{"compound": "tetragonal MgNiAs", "space_group": "No. 129", "method": "r2SCAN", "states at the Fermi level [per eV per atom]": 0.51}
{"compound": "orthorhombic TbFe2Al10", "space_group": "No. 63", "method": "r2SCAN", "states at the Fermi level [per eV per atom]": 0.28}
{"compound": "monoclinic YNiTe2", "space_group": "No. 10", "method": "r2SCAN+rVV10", "states at the Fermi level [per eV per atom]": 0.42}
{"compound": "tetragonal Ga2BiAs", "space_group": "No. 122", "method": "r2SCAN+rVV10", "states at the Fermi level [per eV per atom]": 0.001}